r2SCAN run on A15 Ti3Hg (Pm-3n) finished: solar absorption efficiency of a flat surface = 37 %, visible light transmittance of a film 10 nm thick = 25 %, localized surface plasmon resonance quality factor −ε1/ε2 at 633 nm = 0.41, reflectance at 633 nm = 64 %, average interband ε2 from 800 to 2500 nm = 57.6, volume-normalized absorption cross-section of a small spherical particle in water, averaged over λ = 700–1350 nm = 3.4 μm² per μm³